## LuCoPO (P4/nmm), +1.5% biaxial strain in the (001) plane, other dimensions held
DFT-LDA results
N(E) within ~0.2 eV of E_F: 0.404 states/eV per atom
spin polarisation near the Fermi level: -7.76 %
largest on-site spin moment: 0.404 μB

## Rh2CuAl (Fm-3m), (110) surface plane, 10.4 Å film
r2SCAN meta-GGA results
remark: doubtful
N(E) within ~0.2 eV of E_F: 0.842 states/eV per atom

## L12 PdCu3 (Pm-3m), +1.5% uniaxial strain along [110], other dimensions held
r2SCAN meta-GGA results
remark: doubtful: the k-mesh, or the interpolation on it, may be too coarse
N(E) within ~0.2 eV of E_F: 0.360 states/eV per atom
⟨v_F⟩: 7.276 10⁵ m/s

## Ca2Ir2In (P4/mbm), (100) surface plane, 6.9 Å film
r²SCAN+SOC results
N(E) within ~0.2 eV of E_F: 0.660 states/eV per atom

## HfMoSi4 (P4/mmm)
mBEEF results
N(E) within ~0.2 eV of E_F: 0.262 states/eV per atom

## Sc3Rh2Zn (P4/mmm)
HSE06 hybrid DFT results
N(E) within ~0.2 eV of E_F: 0.328 states/eV per atom
VRH shear modulus G: 59.20 GPa
aggregate Young's modulus Y (VRH): 151.7 GPa
second-order elastic constant C11: 204.4 GPa
second-order elastic constant C12: 85.83 GPa
second-order elastic constant C13: 77.97 GPa